{"compound": "rhombohedral Ti3Cr2", "space_group": "R-3m", "method": "HISS", "incompressibility [GPa]": 176}
{"compound": "orthorhombic Ba2Sn", "space_group": "Pnma", "method": "DFT (r2SCAN)", "incompressibility [GPa]": 22}